Simulation summary

r2SCAN gives LiCa2CuN2 in P42/mnm a heat of formation of -0.76 eV atom⁻¹.

r2SCAN gives MgHf2 in I4/mmm a V/N of 22.7 Å^3/atom.

r2SCAN gives Gd2CoGa8 in P4/mmm a heat of formation of -0.47 eV atom⁻¹.

r2SCAN+U gives Cu2MgNb2O8 in C2/m a mass density of 5.12 g cm⁻³ and an E_hull (compound itself excluded from the hull) of 134 meV atom⁻¹.